Computed values

MgAu2Zn6 [C2/m, #12] | DFT-r2SCAN | states at Fermi level with spin-orbit coupling: 0.26 per eV per atom
BaAu2In [P6_3/mmc, #194] | DFT-r2SCAN | states at Fermi level with spin-orbit coupling: 0.49 per eV per atom
Ir2Al3 [P-3m1, #164] | DFT-r2SCAN | states at Fermi level with spin-orbit coupling: 0.54 per eV per atom | cohesive energy with spin-orbit coupling: 5.54 eV/atom
EuCdPb [P6_3mc, #186] | DFT-r2SCAN | states at Fermi level with spin-orbit coupling: 0.20 per eV per atom
Sr2Rh2Sb [C2/c, #15] | DFT-r2SCAN | states at Fermi level with spin-orbit coupling: 0.20 per eV per atom
Sr3ScSn12 [P4/mmm, #123] | DFT-r2SCAN | states at Fermi level with spin-orbit coupling: 0.39 per eV per atom
Ta2PtSe6 [C2/m, #12] | r2SCAN+rVV10 | states at Fermi level with spin-orbit coupling: 0.33 per eV per atom
Ba3AsI2 [C2/m, #12] | r2SCAN+rVV10 | states at Fermi level with spin-orbit coupling: 0.40 per eV per atom